First-principles data

Task: estimate the PBEsol result for As4Ca2Co3 in P4mm.
Answer: volume of the unit cell 150.7 Å³ and number of atoms in the cell 9